CsLiHfF6 [P312]
functional: PBEsol
C13: 14.48 GPa
C33: 35.11 GPa
C44: 10.49 GPa
ν (Hill average): 0.310
speed of sound (longitudinal, polycrystalline): 2.933 km s⁻¹
transverse elastic wave velocity in the polycrystal: 1.539 km s⁻¹

tetragonal C6 Ta3 Ti1 V2 [P4mm]
functional: PBEsol
lowest ω_opt(Γ) (< 0 if imaginary): 96.01 cm-1